DFT-r2SCAN run on NaLaRe2O6 in Pmn21 finished: unit cell volume = 240.4 Å³, number of atoms in the cell = 20
DFT-PBEsol run on P2Se5 in P21/c finished: unit cell volume = 701.4 Å³, number of atoms in the cell = 28, volume per atom = 25.05 Å³
DFT-PBE run on CdIn₄As₄Se in R3m finished: volume of the conventional unit cell (hexagonal axes) = 890.1 Å³, number of atoms in the cell = 30
MACE-MPA-0 (machine-learned potential) run on GeSc2S4 in I-4m2 finished: conventional cell volume (14 atoms) = 292.5 Å³
PET-OMAD-S (machine-learned potential) run on SnSiO₄ in C222₁ finished: unit-cell volume (24 atoms) = 385.6 Å³
HSE12 run on Ag8Co in I4/mmm (remark: not the ground state) finished: cell volume V (Z = 2) = 311.1 Å³
MACE-MPA-0 (machine-learned potential) run on Al4N2PAs in Cm finished: unit cell volume (Z = 2) = 248.9 Å³
DFT-r2SCAN run on NdPt₄Ge₁₂ in Im3̄ finished: cell volume = 646.7 Å³, number of formula units Z = 2
DFT-r2SCAN run on La₂O₂Te (lanthanum oxytelluride) in I4/mmm finished: unit cell volume = 224.0 Å³, number of formula units Z = 2
PBE0 run on Be3H4F2 in P1 finished: unit-cell volume = 99.00 Å³, number of atoms in the cell = 9
r2SCAN+U+rVV10 run on Na₂BaMnCl₈ in P2/m finished: unit cell volume (Z = 1) = 299.4 Å³
PET-OMat-S (machine-learned potential) run on K₂NaRhF₆ in Fm3̄m finished: unit cell volume (40 atoms) = 613.3 Å³
DFT-r2SCAN run on TiVPt₆ in P4/mmm finished: volume of the conventional unit cell (8 atoms) = 120.1 Å³
DFT-r2SCAN run on BaCaIrH5 in C2/m finished: unit cell volume (Z = 4) = 448.3 Å³, volume per atom = 14.01 Å³
DFT-r2SCAN run on Cu3Sc2InO6 in P63/mcm finished: volume of the unit cell = 313.4 Å³, number of atoms in the cell = 24
PBE+D3(BJ) run on beta-gallium selenide finished: volume of the unit cell = 195.4 Å³, number of formula units Z = 4